SevenNet-l3i5 (machine-learned potential) run on C2CaO6Sn (No. 148) finished: volume of the conventional unit cell (hexagonal axes, Z = 3) = 409.7 Å³
r²SCAN run on HfRh4SiZn2 (No. 123) finished: cell volume = 111.3 Å³, number of atoms in the cell = 8, volume per atom = 13.91 Å³
r²SCAN run on GeI3K (No. 160) finished: unit cell volume (hexagonal axes, Z = 3) = 658.9 Å³
r2SCAN+rVV10 run on Si2Te3 (No. 162) finished: unit cell volume = 282.9 Å³, number of formula units Z = 2, volume per atom = 28.29 Å³
r²SCAN run on CsSb2 (No. 227) finished: conventional cell volume = 850.2 Å³, number of atoms in the cell = 24, volume per atom = 35.42 Å³
r²SCAN run on Ba2IrNiO6 (No. 225) finished: cell volume (Z = 4) = 518.8 Å³
GGA-PBEsol run on Ba2O6SrU (No. 225) finished: volume of the unit cell (Z = 4) = 693.5 Å³
GGA-PBEsol run on Al2CoRu (No. 123) finished: volume of the unit cell (Z = 1) = 49.57 Å³, volume per atom = 12.39 Å³
HSE run on BaLa2O4 (No. 227) finished: unit cell volume = 1146 Å³, number of atoms in the cell = 56, volume per atom = 20.46 Å³
r²SCAN run on Au3Ti2 (No. 139) finished: unit cell volume = 170.6 Å³, number of formula units Z = 2
GGA-PBEsol run on LiHfIrSn (F-43m) finished: unit cell volume (16 atoms) = 261.3 Å³
r2SCAN+rVV10 run on Bi2IKLi4 (No. 123) finished: conventional cell volume (8 atoms) = 227.0 Å³
r²SCAN run on AuInP2 (No. 12) finished: unit cell volume (8 atoms) = 164.6 Å³
MACE-MPA-0 (machine-learned potential) run on ScAlTaNbO8 (P2) finished: unit cell volume = 134.8 Å³, number of atoms in the cell = 12
PET-OMat-S (machine-learned potential) run on AgFeSb (P4/nmm) finished: volume of the unit cell = 111.7 Å³, number of formula units Z = 2
r²SCAN run on Li2PbO3 (C2/c) finished: unit cell volume (24 atoms) = 301.9 Å³
PET-OMat-S (machine-learned potential) run on AuCa3Ge2In3 (No. 189) finished: unit cell volume = 218.6 Å³, number of atoms in the cell = 9, volume per atom = 24.29 Å³
GGA-PBEsol run on HfO9Pb3Sn2 (No. 65) finished: volume of the conventional unit cell (Z = 2) = 409.7 Å³
HSE run on Al6CuNiTi4 (No. 164) (remark: doubtful) finished: cell volume V = 179.8 Å³, number of formula units Z = 1, volume per atom = 14.98 Å³
optPBE-vdW run on Ni2Rh3 (No. 166) finished: unit cell volume (hexagonal axes, 15 atoms) = 196.6 Å³
GGA-PBEsol run on Pt2NbGe2 (I4/mmm) finished: volume of the unit cell = 163.6 Å³, number of formula units Z = 2, volume per atom = 16.36 Å³
r²SCAN run on LaScNi2Sn2 (P-3m1) finished: cell volume = 125.6 Å³, number of formula units Z = 1
r2SCAN+rVV10 run on Al2As4BeGe2 (No. 5) finished: unit cell volume (Z = 16) = 3076 Å³
GGA-PBEsol run on TeTi (No. 109) finished: cell volume V = 164.1 Å³, number of atoms in the cell = 8